Compound, Space group, Method, Result
C2H14CuF8N2O4V2, P-1, r²SCAN+U+rVV10, Cu quadrupolar coupling constant CQ (absolute value) 104 MHz; highest-frequency Cu NQR line 52.8 MHz; V-site Vzz 3.40 ×10²¹ V/m²; vanadium electric field gradient (EFG) asymmetry parameter 0.40; V quadrupolar coupling constant CQ (absolute value) 4.28 MHz; highest-frequency V NQR line 0.902 MHz
LaFe9Al4, I4/mcm, r²SCAN, Al quadrupolar coupling constant CQ (absolute value) 6.33 MHz; highest-frequency Al NQR line 1.90 MHz